DFT results

Crystal & Space group & Theory & Remark & Result \\
\hline
WVO$_{5}$ & P4/n & HSE06+D3(BJ) & other calculations of this phase find no net moment & total magnetic moment 1.00 μB/formula unit \\
Fe$_{2}$V & Immm & r2SCAN+SOC & doubtful; another spin order may be lower & total spin moment per formula unit 3.39 μB \\
Zr15Ag2Hg2Sb & R-3c & r2SCAN+rVV10 & - & total spin moment 0.00 μB/formula unit \\
Sn$_{2}$BaTe$_{2}$ & P$\bar{3}$m1 & r2SCAN+rVV10 & - & total spin moment 0.00 μB/formula unit \\
WHgO$_{4}$ & C2/c & r2SCAN+D4 & - & net magnetic moment 0.00 μB/formula unit \\
GaInPb$_{2}$Te$_{5}$ & P3m1 & r2SCAN+rVV10 & - & magnetic moment per formula unit 0.00 μB \\
PtTlRbO$_{2}$ & Imm2 & HSE06 & - & total spin moment per formula unit 0.00 μB \\
Mn$_{6}$PdFe$_{2}$ & C2/m & optB88-vdW & not the ground state; doubtful & net moment per formula unit 1.66 μB \\
Mo$_{2}$MgO$_{6}$ & P4$_{2}$/mnm & r2SCAN+rVV10 & - & magnetic moment per formula unit 0.00 μB \\
Ta$_{3}$LiO$_{8}$ & C2/c & r2SCAN+rVV10 & - & total spin moment 0.00 μB per formula unit \\
Ru$_{2}$Co & Fm$\bar{3}$m & optB86b-vdW & another spin order may be lower & total magnetic moment 1.49 μB/formula unit \\
AlIn$_{4}$Ti$_{5}$ & P4/mmm & r2SCAN & the magnetic order is undecided & magnetic moment per formula unit 0.00 μB \\
CaSrNF & R3m & r2SCAN & - & total spin moment 0.00 μB per formula unit \\
Co$_{8}$Pt$_{3}$Fe & P2/m & PBEsol & another spin order may be lower & total magnetic moment 17.46 μB/formula unit \\
Sn$_{7}$FeZn$_{8}$Ag$_{16}$Te$_{8}$S$_{24}$ & Cm & r2SCAN+rVV10 & the magnetic order is undecided & net magnetisation per formula unit 4.23 μB \\
Cs$_{2}$ZrB$_{2}$O$_{6}$ & R$\bar{3}$m & r2SCAN+rVV10 & - & magnetic moment 0.00 μB/formula unit \\